Simulation summary

olivine lithium ferrophosphate by r²SCAN+U => average Bader volume of Li 3.3 Å³, average Bader volume of Fe 10.2 Å³, average Bader volume of P 2.8 Å³, average Bader volume of O 14.5 Å³
plutonium (Pu) (Fddd, No. 70), (010) face, 4.1 Å slab by PBEsol => workfunction 3.3 eV
Rb2BaCdP2 (Pmc2_1, No. 26) by r²SCAN+rVV10 => energy offset between the first and second valence bands 0.16 eV
CaFeCoP2 (I-4m2, No. 119) by PBEsol+DMFT => largest screened d-shell local moment in the paramagnetic phase 0.268 Bohr magnetons, instantaneous d-shell moment (maximum over sites) 1.679 Bohr magnetons, ratio of the quasiparticle effective mass to the band mass 1.320
Y3Pd2Al9 (Immm, No. 71) by r2SCAN => volume-normalized absorption cross section of a small nanosphere in water (400–700 nm) 13 μm²/μm³, volume-normalized absorption cross section of a small nanosphere in water (700–1350 nm) 3.9 μm²/μm³
gadolinium dodecaboride (GdB12) (Fm-3m, No. 225), (110) face, terminated by 5 B, with 5 B beneath and, on the other side, GdB2-terminated, with 5 B beneath by r2SCAN => surface energy averaged over both terminations 2.93 J m-2, average isotropic surface stress (positive = tensile) 1.9 N/m
Sr2PtH6 (Cmce) by r²SCAN shifted to the HSE06 gap => calculated onset–gap separation (E_onset − E_gap) 0.06 eV, direct-transition absorption onset at α = 10 × 10⁴ cm⁻¹ 2.15 eV, direct absorption coefficient at 589 nm 0.00 per μm, theoretical maximum power conversion efficiency of a 0.5 μm thick solar cell from direct absorption 19.7 %
MgZn2P2(11-20) (P-3m1, No. 164), 5.9 Å slab by HSE06 => surface electron affinity (EA) 4.0 eV
CsBaB3O6 (P321, No. 150) by HSE06 => calculated band gap 5.7 eV
Sr3Ga2S6 (I4/mmm, No. 139) by SCAN+rVV10 => density of states within about 0.4 eV of the Fermi energy 0.137 states/eV per atom
AgCuGa2Se4 (I-4, No. 82) by HSE06+SOC => Seebeck coefficient along a at zero doping and T = 900 K -528 μV K⁻¹, undoped c-axis Seebeck coefficient at 900 K -510 μV K⁻¹
Cu4O3 (I4_1/amd, No. 141) by PBE+D3 => ΔH_f -0.4 eV/atom
Cu4AlP2 (Cm, No. 8) by r²SCAN+rVV10 => ΔH_f -0.2 eV/atom
β-molybdenum digermanide by r²SCAN, from the Fermi surface => direction-averaged plasma frequency 2.21 eV
barium cobalt arsenate (BaCo2(AsO4)2) (R-3, No. 148), Va_As (q = 0), at the As-rich extreme by r²SCAN+U => net magnetic moment change Δμ 3 Bohr magnetons
HgGeS (P3m1), +2.4% biaxial strain in the (0001) plane by LDA (remark: doubtful: it relaxed to a cell whose proportions differ from the given one's by over 8%) => lowest optical-branch frequency at the BZ center (negative for an imaginary mode) 40.01 cm^-1
AgAu2Sn4 (R-3m, No. 166) by r2SCAN => Au–Sn nearest-neighbor distance 2.77 Å, Ag–Au nearest-neighbor distance 2.80 Å, Ag–Sn nearest-neighbor distance 2.96 Å
CaCu3Ga2Sb2O12 (Pn-3, No. 201) by r²SCAN+U => E_hull 17 meV atom⁻¹, D_calc 6.45 g/cm^3, energy of formation including the spin-orbit interaction -1.742 eV/atom
MgAl3(01-12) (P3m1, No. 156) by r2SCAN => surface energy σ 0.9 J m-2
Cu2ZrTe3 (C2/m, No. 12), Br_Te (next to 2 Cu and 2 Zr), site fraction 1/12 by LDA (remark: doubtful: it includes the strain energy of another functional's geometry) => substitutional energy -0.4 eV
Ba(H2PO2)2 (Ccce), holes by r²SCAN+SOC => max. power factor/τ (T = 300 K) 8.4 ×10¹⁰ W/(m K² s), max. power factor/τ (T = 600 K) 16 ×10¹⁰ W/(m K² s), max. power factor/τ (T = 900 K) 20 ×10¹⁰ W/(m K² s)
InGa7As8 (F-43m, No. 216), As_i by r²SCAN with HSE06 band edges => number of unpaired electrons (q = +1) 0.00, number of unpaired electrons (q = 0) 1, number of unpaired electrons (q = -1) 0.00
HgZn3S4 (P-43m, No. 215), n-type carriers by HSE06+SOC => Seebeck coefficient S at T = 900 K and doping concentration 1e+18 cm⁻³ -419 μV K⁻¹, Seebeck coefficient S at T = 900 K and doping concentration 1e+19 cm⁻³ -228 μV K⁻¹, Seebeck coefficient S at T = 900 K and doping concentration 1e+20 cm⁻³ -82 μV K⁻¹
TiW2Pt (Ama2, No. 40) by HISS => average volume per atom 15 Å3/atom